Simulation summary

According to r2SCAN meta-GGA, Ba2MgSeO6 (Fm-3m) has a ratio of bulk to shear moduli (K/G) of 1.63, a longitudinal wave speed cL of 6.18 km s⁻¹, a shear sound velocity of 3.59 km s⁻¹, an average sound velocity of 3.99 km s⁻¹, a ΘD of 509 K and a minimum lattice thermal conductivity κ_min of 1.4 W m⁻¹ K⁻¹.
At the r2SCAN meta-GGA level, Y3Mg3PdAg2 (P-62m) (remark: metallic, and in good metals electrons carry most of the heat) shows a ratio of bulk to shear moduli (K/G) of 3.66, a longitudinal wave speed cL of 4.10 km s⁻¹, a shear sound velocity of 1.83 km s⁻¹, an average sound velocity of 2.07 km s⁻¹, a ΘD of 217 K and a minimum lattice thermal conductivity κ_min of 0.54 W m⁻¹ K⁻¹.
At the r2SCAN meta-GGA level, Ca2YCu4Ge4 (Immm) (remark: metallic, and in good metals electrons carry most of the heat) shows a ratio of bulk to shear moduli (K/G) of 1.50, a longitudinal wave speed cL of 5.24 km s⁻¹, a shear sound velocity of 3.11 km s⁻¹, an average sound velocity of 3.45 km s⁻¹, a ΘD of 393 K and a minimum lattice thermal conductivity κ_min of 0.94 W m⁻¹ K⁻¹.
According to r2SCAN meta-GGA, L12 TiZn3 (remark: metallic, and in good metals electrons carry most of the heat) has a ratio of bulk to shear moduli (K/G) of 2.50, a longitudinal wave speed cL of 4.97 km s⁻¹, a shear sound velocity of 2.54 km s⁻¹, an average sound velocity of 2.85 km s⁻¹, a ΘD of 347 K and a minimum lattice thermal conductivity κ_min of 0.94 W m⁻¹ K⁻¹.
At the r2SCAN meta-GGA level, VMnCoSi (F-43m) (remark: metallic, and in good metals electrons carry most of the heat) shows a ratio of bulk to shear moduli (K/G) of 1.84, a longitudinal wave speed cL of 7.37 km s⁻¹, a shear sound velocity of 4.14 km s⁻¹, an average sound velocity of 4.61 km s⁻¹, a ΘD of 615 K and a minimum lattice thermal conductivity κ_min of 1.8 W m⁻¹ K⁻¹.
At the r2SCAN meta-GGA level, Sr3Zn3Ga2 (Cmcm) (remark: metallic, and in good metals electrons carry most of the heat) shows a ratio of bulk to shear moduli (K/G) of 1.47, a longitudinal wave speed cL of 3.72 km s⁻¹, a shear sound velocity of 2.22 km s⁻¹, an average sound velocity of 2.46 km s⁻¹, a ΘD of 249 K and a minimum lattice thermal conductivity κ_min of 0.53 W m⁻¹ K⁻¹.
According to r²SCAN+rVV10, La4SbSeS2 (P2/m) (remark: metallic, and in good metals electrons carry most of the heat) has a ratio of bulk to shear moduli (K/G) of 1.83, a longitudinal wave speed cL of 4.63 km s⁻¹, a shear sound velocity of 2.61 km s⁻¹, an average sound velocity of 2.90 km s⁻¹, a ΘD of 283 K and a minimum lattice thermal conductivity κ_min of 0.59 W m⁻¹ K⁻¹.
According to r²SCAN+U, CaLaCoFeO6 (Pc) has a ratio of bulk to shear moduli (K/G) of 2.07, a longitudinal wave speed cL of 7.08 km s⁻¹, a shear sound velocity of 3.84 km s⁻¹, an average sound velocity of 4.28 km s⁻¹, a ΘD of 571 K and a minimum lattice thermal conductivity κ_min of 1.6 W m⁻¹ K⁻¹.